DFT results

amorphous Bi0.49Ti0.31Nb0.2O1.855 by r2SCAN+rVV10 (remark: a learned potential made the glass; this method failed its lab check; its conductivities tend to be low) => Allen-Feldman thermal conductivity (600 K) 0.793 W/(m K)
amorphous Ge19Ga11Te58Se12 by r2SCAN+rVV10 (remark: a learned potential made the glass; this method failed its lab check; its conductivities tend to be low) => Allen-Feldman thermal conductivity (600 K) 0.132 W/(m K)
amorphous In59Zn27Ga14 oxide by r2SCAN+rVV10 (remark: a learned potential made the glass; this method failed its lab check; its conductivities tend to be low) => Allen-Feldman thermal conductivity (600 K) 0.880 W/(m K)
a-(SiO2)0.614(CaO)0.169(TiO2)0.159(B2O3)0.058 by r2SCAN+rVV10 (remark: a learned potential made the glass; the cells have voids; this method failed its lab check; its conductivities tend to be low) => Allen-Feldman thermal conductivity (100 K) 0.431 W/(m K), Allen-Feldman thermal conductivity (150 K) 0.581 W/(m K), Allen-Feldman thermal conductivity (200 K) 0.681 W/(m K), Allen-Feldman thermal conductivity (250 K) 0.752 W/(m K), Allen-Feldman thermal conductivity (400 K) 0.878 W/(m K), Allen-Feldman thermal conductivity (500 K) 0.923 W/(m K)
a-(HfO2)0.632(ZrO2)0.332(Y2O3)0.036 by r2SCAN+rVV10 (remark: a learned potential made the glass; this method failed its lab check; its conductivities tend to be low) => Allen-Feldman thermal conductivity (100 K) 0.423 W/(m K), Allen-Feldman thermal conductivity (150 K) 0.597 W/(m K), Allen-Feldman thermal conductivity (200 K) 0.728 W/(m K), Allen-Feldman thermal conductivity (250 K) 0.822 W/(m K), Allen-Feldman thermal conductivity (400 K) 0.970 W/(m K), Allen-Feldman thermal conductivity (500 K) 1.02 W/(m K)
a-ZnO–In2O3–SnO2 (59.6 mol% ZnO, 24.2 mol% In2O3, 16.1 mol% SnO2) by r2SCAN+rVV10 (remark: a learned potential made the glass; this method failed its lab check; its conductivities tend to be low) => Allen-Feldman thermal conductivity (600 K) 0.902 W/(m K)
a-Si0.89Al0.11O0.205N1.16 by r2SCAN+rVV10 (remark: a learned potential made the glass; this method failed its lab check; its conductivities tend to be low) => Allen-Feldman thermal conductivity (100 K) 0.501 W/(m K), Allen-Feldman thermal conductivity (150 K) 0.820 W/(m K), Allen-Feldman thermal conductivity (200 K) 1.07 W/(m K), Allen-Feldman thermal conductivity (250 K) 1.26 W/(m K), Allen-Feldman thermal conductivity (400 K) 1.59 W/(m K), Allen-Feldman thermal conductivity (500 K) 1.71 W/(m K)
amorphous 62.5Si3N4·37.5AlN by r2SCAN+rVV10 (remark: a learned potential made the glass; this method failed its lab check; its conductivities tend to be low) => Allen-Feldman thermal conductivity (100 K) 0.521 W/(m K), Allen-Feldman thermal conductivity (150 K) 0.868 W/(m K), Allen-Feldman thermal conductivity (200 K) 1.14 W/(m K), Allen-Feldman thermal conductivity (250 K) 1.34 W/(m K), Allen-Feldman thermal conductivity (400 K) 1.70 W/(m K), Allen-Feldman thermal conductivity (500 K) 1.82 W/(m K)
a-(Ta2O5)0.496(Lu2O3)0.185(SiO2)0.319 by r2SCAN+rVV10 (remark: a learned potential made the glass; this method failed its lab check; its conductivities tend to be low) => Allen-Feldman thermal conductivity (600 K) 0.732 W/(m K)
a-In2O3–SnO2–Ga2O3 (28.1 mol% In2O3, 56.1 mol% SnO2, 15.8 mol% Ga2O3) by r2SCAN+rVV10 (remark: a learned potential made the glass; this method failed its lab check; its conductivities tend to be low) => Allen-Feldman thermal conductivity (600 K) 0.918 W/(m K)
a-(HfO2)0.701(Al2O3)0.299 by r2SCAN+rVV10 (remark: a learned potential made the glass; this method failed its lab check; its conductivities tend to be low) => Allen-Feldman thermal conductivity (100 K) 0.367 W/(m K), Allen-Feldman thermal conductivity (150 K) 0.534 W/(m K), Allen-Feldman thermal conductivity (200 K) 0.668 W/(m K), Allen-Feldman thermal conductivity (250 K) 0.769 W/(m K), Allen-Feldman thermal conductivity (400 K) 0.944 W/(m K), Allen-Feldman thermal conductivity (500 K) 1.00 W/(m K)
a-Ga26Ge12Se62 (at.%) by r2SCAN+rVV10 (remark: a learned potential made the glass; this method failed its lab check; its conductivities tend to be low) => Allen-Feldman thermal conductivity (100 K) 0.164 W/(m K), Allen-Feldman thermal conductivity (150 K) 0.179 W/(m K), Allen-Feldman thermal conductivity (200 K) 0.186 W/(m K), Allen-Feldman thermal conductivity (250 K) 0.190 W/(m K), Allen-Feldman thermal conductivity (400 K) 0.194 W/(m K), Allen-Feldman thermal conductivity (500 K) 0.195 W/(m K)